DFT results

Formula & Symmetry & Method & Result \\
\hline
Ni2SbTe & P-3m1 & r2SCAN+rVV10 & unscreened free-carrier plasma energy ħω_p 4.32 eV; minimum unscreened plasma energy over polarizations 2.58 eV; energy of the lowest-lying plasmon 17.43 eV; LSPR quality factor −ε′/ε″ (λ = 633 nm) 0.48; solar absorptivity of the opaque material 39 %; daylight transmittance of a 10 nm film 33 % \\
Zr3NiIrCuAl3 & P-6 & DFT (r2SCAN) & unscreened free-carrier plasma energy ħω_p 3.02 eV; minimum unscreened plasma energy over polarizations 0.95 eV; energy of the lowest-lying plasmon 16.86 eV; LSPR quality factor −ε′/ε″ (λ = 633 nm) 0.06; solar absorptivity of the opaque material 41 %; daylight transmittance of a 10 nm film 19 % \\
Mg2Pt3Zn2 & C2/m & DFT (r2SCAN) & unscreened free-carrier plasma energy ħω_p 5.93 eV; minimum unscreened plasma energy over polarizations 5.84 eV; LSPR quality factor −ε′/ε″ (λ = 633 nm) 0.69; solar absorptivity of the opaque material 30 %; daylight transmittance of a 10 nm film 30 %; width of the hyperbolic frequency range 0.00 eV \\
Y6Ge3TeS2 & C2/m & r2SCAN+rVV10 & unscreened free-carrier plasma energy ħω_p 2.13 eV; minimum unscreened plasma energy over polarizations 1.92 eV; energy of the lowest-lying plasmon 15.79 eV; solar absorptivity of the opaque material 61 %; daylight transmittance of a 10 nm film 43 %; width of the hyperbolic frequency range 0.00 eV \\
IrCu3 & P4/nmm & DFT (r2SCAN) & unscreened free-carrier plasma energy ħω_p 5.74 eV; minimum unscreened plasma energy over polarizations 4.80 eV; LSPR quality factor −ε′/ε″ (λ = 633 nm) 0.54; solar absorptivity of the opaque material 29 %; daylight transmittance of a 10 nm film 18 %; width of the hyperbolic frequency range 0.00 eV \\
Pd3Ag3Au2 & Pmmm & DFT (r2SCAN) & unscreened free-carrier plasma energy ħω_p 6.23 eV; minimum unscreened plasma energy over polarizations 5.97 eV; LSPR quality factor −ε′/ε″ (λ = 633 nm) 0.45; solar absorptivity of the opaque material 35 %; daylight transmittance of a 10 nm film 32 %; width of the hyperbolic frequency range 0.00 eV \\
ZrPd5Pt2 & Pbam & DFT (r2SCAN) & unscreened free-carrier plasma energy ħω_p 3.54 eV; minimum unscreened plasma energy over polarizations 2.91 eV; energy of the lowest-lying plasmon 21.47 eV; LSPR quality factor −ε′/ε″ (λ = 633 nm) 0.37; solar absorptivity of the opaque material 34 %; daylight transmittance of a 10 nm film 17 % \\
Ga3Bi & Pm-3m & DFT (r2SCAN) & unscreened free-carrier plasma energy ħω_p 9.21 eV; energy of the lowest-lying plasmon 13.36 eV; LSPR quality factor −ε′/ε″ (λ = 633 nm) 2.2; solar absorptivity of the opaque material 14 %; daylight transmittance of a 10 nm film 14 %; mean imaginary dielectric constant ε₂ due to interband transitions at wavelengths of 800 to 2500 nm 73 \\